Computed values

Formula & Symmetry & Case & measured & Method & Remark & Result \\
\hline
AgIn5S8 & F-43m & - & AgIn5S8 (cubic spinel, Fd-3m): band gap 1.8 eV (300 K, direct) & HSE06 & - & calculated band gap 1.00 eV \\
osmium(IV) oxide & P4₂/mnm & 5 GPa & - & PET-OMAD-S (machine-learned potential) & - & elastic constant C44 88.10 GPa; Poisson's ratio (Hill average) 0.385 \\
rock-salt strontium monotelluride & - & +1.2% (110) biaxial strain & - & PBEsol & - & Poisson's ratio (Hill average) 0.238; longitudinal speed of sound in a polycrystal 3.554 km/s; transverse speed of sound in a polycrystal 2.084 km/s; elastic Debye temperature 207.2 K \\
Au & Fm-3m & - & - & r2SCAN+rVV10 & doubtful & density of states within about 0.4 eV of the Fermi level 0.269 states/eV per atom \\
TaRuPt₄Si & P4/mmm & - & - & time-dependent LDA & - & main peak of electron energy loss by TDDFT 27.8 eV \\
ordered In₀.₅Ga₀.₅Se & P6₃mc & free-standing 2D crystal, 1-layer-thick film & - & SevenNet-l3i5+D3(BJ) (machine-learned potential) & - & cleavage energy 0.29 J/m2 \\
Li₂AuBi & Cmcm & - & - & r2SCAN with spin-orbit coupling & - & inversion energy by r2SCAN (negative if inverted) -0.13 eV \\
MgTi₂O₃ & R3̄m & - & - & r2SCAN & - & formation energy -2.78 eV/atom \\